Task: estimate the r2SCAN with HSE06 band edges result for a N interstitial (Nᵢ) in K₃P₆N₁₁ in P4₁32.
Answer: unpaired-spin count for q = +2 1, unpaired-spin count for q = +1 0.00, unpaired-spin count for q = 0 1, unpaired-spin count for q = -1 0.00 and unpaired-spin count for q = -3 0.00

Q: What does r2SCAN+rVV10 with HSE06 band edges give for W incorporated on the Nb sublattice (W_Nb) in KCu₂NbSe₄ in Ama2?
A: The unpaired-spin count for q = +1 is 0.00, the unpaired-spin count for q = 0 is 1 and the unpaired-spin count for q = -1 is 2.

Task: estimate the r2SCAN with HSE06 band edges result for La incorporated on the Ca sublattice (La_Ca) in Ba₂CaPd₃O₆ in Fmmm (remark: further charges may be stable).
Answer: unpaired-spin count for q = +1 0.00 and unpaired-spin count for q = 0 1

Task: estimate the r2SCAN with HSE06 band edges result for Al incorporated on the Si sublattice (Al_Si) in silicon pyrophosphate in P6₃/m (remark: further charges may be stable).
Answer: unpaired-spin count for q = 0 1 and unpaired-spin count for q = -1 0.00

Task: estimate the r2SCAN with HSE06 band edges result for C incorporated on the O sublattice (C_O) in lithium peroxide in P6̄2m (Wyck. 4h, x/a = 1/3, y/b = 2/3, z/c = 0.19) (remark: further charges may be stable).
Answer: unpaired-spin count for q = 0 0.00, unpaired-spin count for q = -1 1 and unpaired-spin count for q = -2 0.00

Q: What does r2SCAN with HSE06 band edges give for a Sc vacancy (V_Sc) in calcite-type scandium borate?
A: The unpaired-spin count for q = -2 is 1 and the unpaired-spin count for q = -3 is 0.00.

Q: What does r2SCAN with HSE06 band edges give for Mn on Mg's site in MgSiP2 in Pna21 (remark: further charges may be stable)?
A: The unpaired-spin count for q = 0 is 5 and the unpaired-spin count for q = -1 is 4.